First-principles data

1. 1T-palladium ditelluride: r²SCAN, for the best-conducting or the mean polarisation lowest plasmon energy ħω_p (highest-conductivity or averaged polarization) 18.32 eV
2. AlGa₂Mg₂ (P4/mbm, tetragonal), wavelength: 250, thickness: 10: PBEsol, for the best-conducting or the mean polarisation lowest plasmon energy ħω_p (highest-conductivity or averaged polarization) 13.31 eV
3. CaSn₃ (Pm-3m, cubic), wavelength: 633, thickness: 10: PBE, for the best-conducting or the mean polarisation lowest plasmon energy ħω_p (highest-conductivity or averaged polarization) 12.89 eV
4. Pd₃Si (R-3c, rhombohedral): r²SCAN, for the best-conducting or the mean polarisation lowest plasmon energy ħω_p (highest-conductivity or averaged polarization) 14.77 eV
5. BaNi₂Sb₂ (I4/mmm, tetragonal): r²SCAN+rVV10, for the best-conducting or the mean polarisation (remark: above a zero of ε1 at 0.98 eV that is too damped to count) lowest plasmon energy ħω_p (highest-conductivity or averaged polarization) 12.35 eV
6. CHf₅N₄ (R-3m, rhombohedral): r²SCAN, for the best-conducting or the mean polarisation (remark: above a zero of ε1 at 3.10 eV that is too damped to count) lowest plasmon energy ħω_p (highest-conductivity or averaged polarization) 19.24 eV
7. Ca₂S₅Zr₂ (P-3m1, trigonal): r²SCAN, for the best-conducting or the mean polarisation lowest plasmon energy ħω_p (highest-conductivity or averaged polarization) 11.92 eV
8. Lu₅PtTe₄ (R-3m, rhombohedral): r²SCAN+rVV10, for the best-conducting or the mean polarisation lowest plasmon energy ħω_p (highest-conductivity or averaged polarization) 16.73 eV
9. CaIn₂Pt (Cmcm, orthorhombic): r²SCAN, for the best-conducting or the mean polarisation lowest plasmon energy ħω_p (highest-conductivity or averaged polarization) 12.05 eV
10. Cu3MgS8 (P21), wavelength: 633, thickness: 10: r²SCAN, for the best-conducting or the mean polarisation lowest plasmon energy ħω_p (highest-conductivity or averaged polarization) 1.74 eV
11. Cs2Pd3Bi3 (P-6m2), wavelength: 633, thickness: 10: r²SCAN+rVV10, for the best-conducting or the mean polarisation lowest plasmon energy ħω_p (highest-conductivity or averaged polarization) 2.12 eV
12. CaGa4 (I4/mmm): r²SCAN, for the best-conducting or the mean polarisation lowest plasmon energy ħω_p (highest-conductivity or averaged polarization) 13.42 eV
13. GeLi₂Na (Fm-3m, cubic): r²SCAN, for the best-conducting or the mean polarisation lowest plasmon energy ħω_p (highest-conductivity or averaged polarization) 2.12 eV
14. Ge₂Pt₂Sr (I4/mmm, tetragonal), wavelength: 633, thickness: 10: r²SCAN, for the best-conducting or the mean polarisation (remark: above a zero of ε1 at 1.93 eV that is too damped to count) lowest plasmon energy ħω_p (highest-conductivity or averaged polarization) 14.32 eV
15. Dy₂S₆Sc₃ (C2/m, monoclinic): r²SCAN, for the best-conducting or the mean polarisation lowest plasmon energy ħω_p (highest-conductivity or averaged polarization) 2.08 eV
16. AsMg (F-43m, cubic): r²SCAN+rVV10, for the best-conducting or the mean polarisation lowest plasmon energy ħω_p (highest-conductivity or averaged polarization) 2.80 eV
17. L21 GaPd₂Sc: r²SCAN, for the best-conducting or the mean polarisation (remark: above a zero of ε1 at 2.27 eV that is too damped to count) lowest plasmon energy ħω_p (highest-conductivity or averaged polarization) 12.97 eV
18. 1T-rhodium ditelluride (P-3m1, trigonal): r²SCAN, for the best-conducting or the mean polarisation lowest plasmon energy ħω_p (highest-conductivity or averaged polarization) 19.03 eV
19. CuSnY (P6₃mc, hexagonal): r²SCAN, for the best-conducting or the mean polarisation (remark: above a zero of ε1 at 0.43 eV that is too damped to count) lowest plasmon energy ħω_p (highest-conductivity or averaged polarization) 13.67 eV
20. CMg₆SiTi₂ (P3m1, trigonal): r²SCAN, for the best-conducting or the mean polarisation lowest plasmon energy ħω_p (highest-conductivity or averaged polarization) 13.10 eV
21. C15 CaPd₂: r²SCAN, for the best-conducting or the mean polarisation lowest plasmon energy ħω_p (highest-conductivity or averaged polarization) 8.83 eV
22. PdCdAs (F-43m): r²SCAN+rVV10, for the best-conducting or the mean polarisation lowest plasmon energy ħω_p (highest-conductivity or averaged polarization) 8.00 eV
23. Na2SbBr4 (I4/mmm), wavelength: 633, thickness: 10: PBE, for the best-conducting or the mean polarisation lowest plasmon energy ħω_p (highest-conductivity or averaged polarization) 2.31 eV
24. Sc2NiPt (Fm-3m): r²SCAN, for the best-conducting or the mean polarisation lowest plasmon energy ħω_p (highest-conductivity or averaged polarization) 11.95 eV
25. LaCu4PO (Cmcm), wavelength: 633, thickness: 10: r²SCAN+rVV10, for the best-conducting or the mean polarisation (remark: above a zero of ε1 at 1.27 eV that is too damped to count) lowest plasmon energy ħω_p (highest-conductivity or averaged polarization) 13.91 eV
26. C₇Nb₈ (P4₃32, cubic): r²SCAN, for the best-conducting or the mean polarisation (remark: above a zero of ε1 at 3.20 eV that is too damped to count) lowest plasmon energy ħω_p (highest-conductivity or averaged polarization) 23.08 eV
27. BaHgIn₃ (I4mm, tetragonal): r²SCAN+rVV10, for the best-conducting or the mean polarisation lowest plasmon energy ħω_p (highest-conductivity or averaged polarization) 9.82 eV
28. OTl₄ (P-3m1, trigonal), wavelength: 633, thickness: 10: r²SCAN, for the best-conducting or the mean polarisation lowest plasmon energy ħω_p (highest-conductivity or averaged polarization) 10.69 eV
29. beta-uranium disilicide (P6/mmm, hexagonal): r²SCAN, for the best-conducting or the mean polarisation (remark: above a zero of ε1 at 0.88 eV that is too damped to count) lowest plasmon energy ħω_p (highest-conductivity or averaged polarization) 16.60 eV
30. BaPt2Sb2 (P4/nmm): r²SCAN, for the best-conducting or the mean polarisation lowest plasmon energy ħω_p (highest-conductivity or averaged polarization) 13.08 eV
31. Zr2CHF (P3m1): r²SCAN+rVV10, for the best-conducting or the mean polarisation lowest plasmon energy ħω_p (highest-conductivity or averaged polarization) 8.34 eV
32. ZrSi2-type Ge₂Lu: r²SCAN+rVV10, for the best-conducting or the mean polarisation (remark: above a zero of ε1 at 3.00 eV that is too damped to count) lowest plasmon energy ħω_p (highest-conductivity or averaged polarization) 16.57 eV